Calculated properties

| Crystal | Symmetry | System | Method | Result |
|---|---|---|---|---|
| La₂Pt₆SiB | I4mm | - | DFT-r2SCAN | interband contribution to ε_2 at 3 eV 14; interband contribution to ε_2 at 5 eV 6.8 |
| Fr₂AsOF₅ | I4mm | - | PET-MAD-S 1.6 (machine-learned potential) | elastic tensor component C44 5.05 GPa; ν_H 0.355; aggregate compressional wave velocity V_P 2.433 km/s; polycrystalline transverse sound velocity 1.153 km/s; Debye characteristic temperature from elastic data 139.8 K |
| KPbF₃ | Pm3̄m | - | SevenNet-l3i5 (machine-learned potential) | formation energy per atom -2.51 eV atom⁻¹ |
| AuAgIn₂O₄ | P6̄m2 | external pressure of 4 GPa | DFT-PBEsol | lowest zone-center optical phonon frequency (negative if imaginary) 26.53 cm⁻¹ |